First-principles data

KNaLaNbO5 (P4/nmm), K vacancy
functional: HSE06
remark: further charges may be stable
transition level above valence band (0/-1): 0.83 eV
transition level below conduction band (0/-1): 4.24 eV

rhombohedral barium hexafluorostannate (BaSnF6) (R-3, rhombohedral), Sb replacing Sn
functional: r2SCAN with HSE06 band edges
transition level above valence band (+1/-1): 5.62 eV
transition level below conduction band (+1/-1): 2.23 eV

InAl3As4 (P-43m), Si on Al's site
functional: HSE06
remark: further charges may be stable
transition level above valence band (+1/-1): 2.08 eV
transition level below conduction band (+1/-1): 0.10 eV

hexagonal Al3BC3 (P63cm, hexagonal), vacancy on the Al sublattice, site 6c at 0.35 0 0.89
functional: HSE06
remark: further charges may be stable
transition level above valence band (-2/-3): 1.37 eV
transition level below conduction band (-2/-3): 1.20 eV

rhombohedral Lu6WO12 (R-3, rhombohedral), Cl replacing O, site 18f at 0.03 0.18 0.89
functional: HSE06
transition level above valence band (+1/0): 3.40 eV
transition level below conduction band (+1/0): 0.92 eV

tetragonal LiCuO (I4/mmm, tetragonal), interstitial Cu
functional: HSE06
transition level above valence band (+1/0): 1.10 eV
transition level below conduction band (+1/0): 1.20 eV
transition level above valence band (0/-1): 1.83 eV
transition level below conduction band (0/-1): 0.46 eV

cubic InGa3As4 (P-43m, cubic), As antisite on the In site
functional: DD-RSH-CAM
transition level above valence band (+2/+1): 0.67 eV
transition level below conduction band (+2/+1): 0.47 eV
transition level above valence band (+1/0): 1.03 eV
transition level below conduction band (+1/0): 0.11 eV

monoclinic zirconium(IV) oxide, Cl-vacancy pair (Cl_O–V_Zr)
functional: PBE0
remark: Cl_O–v_Zr(+1) can rearrange into a lower defect; the host may rearrange around Cl_O–v_Zr(+1); Cl_O–v_Zr can rearrange into a lower defect
transition level above valence band (+1/-1): 1.81 eV